Simulation summary

C3STi4 in P6_3/mmc / DFT-HSE06 / DOS near EF (about ±0.4 eV): 0.211 states/eV per atom
S3Zr2 in P-31c / GFN1-xTB (tight binding) / DOS near EF (about ±0.4 eV): 2.113 states/eV per atom
AlC3Nb4 MAX phase, P substituting for C (P_C) (site 1 of 2), P doping level: 4.17% / DFT-HSE06 / DOS near EF (about ±0.4 eV): 0.267 states/eV per atom
CuHf2Pd in Pmm2, 3:3 superlattice / DFT-r2SCAN / DOS near EF (about ±0.4 eV): 0.535 states/eV per atom
MnSnZn4 in R3m / DFT-r2SCAN (remark: doubtful) / DOS near EF (about ±0.4 eV): 0.445 states/eV per atom / largest local spin magnetic moment μ_spin: 4.251 μ_B
NiGe2 in Cmce, -1% biaxial strain in the (010) plane / optB88-vdW / DOS near EF (about ±0.4 eV): 0.364 states/eV per atom
Au8BaNi4 in I4/mmm, neutral Ni self-interstitial (Ni_i), periodic cell with 26 atoms / DFT-PBEsol (remark: doubtful: it relaxed to a cell whose proportions differ from the given one's by over 8%) / DOS near EF (about ±0.4 eV): 0.897 states/eV per atom
LiNi5 in R32, spin-polarized, FM / DFT-PBEsol / DOS near EF (about ±0.4 eV): 1.345 states/eV per atom / spin polarization ratio near the Fermi energy: -57.61 % / largest local spin magnetic moment μ_spin: 0.598 μ_B
BiCrS2 in C2/m / DFT-r2SCAN / DOS near EF (about ±0.4 eV): 0.131 states/eV per atom / largest local spin magnetic moment μ_spin: 2.869 μ_B
CdEuSn in P6_3mc, Mg substituting for Sn (Mg_Sn), substituted fraction x = 1/12 / DFT-r2SCAN (remark: doubtful) / DOS near EF (about ±0.4 eV): 2.110 states/eV per atom
La3OY in Pm-3m / DFT-r2SCAN / DOS near EF (about ±0.4 eV): 0.927 states/eV per atom
AsCs5KSb in P-6m2, 1:1 superlattice / DFT-PBEsol / DOS near EF (about ±0.4 eV): 0.486 states/eV per atom
ScTe4Y in C2/c / mBEEF / DOS near EF (about ±0.4 eV): 0.285 states/eV per atom
C2Hf3N2Ti in C2/m, neutral Hf vacancy defect (v_Hf) (site 4 of 4), periodic cell with 48 atoms / DFT-r2SCAN / DOS near EF (about ±0.4 eV): 0.244 states/eV per atom
Co2Ni3Pt3Al4 in Pm, at 10 GPa / DFT-r2SCAN / DOS near EF (about ±0.4 eV): 0.575 states/eV per atom / spin polarization ratio near the Fermi energy: -29.32 % / largest local spin magnetic moment μ_spin: 1.711 μ_B
Co2Cu2MgY in Imm2 / r2SCAN-L / DOS near EF (about ±0.4 eV): 0.663 states/eV per atom / spin polarization ratio near the Fermi energy: -25.13 % / largest local spin magnetic moment μ_spin: 1.096 μ_B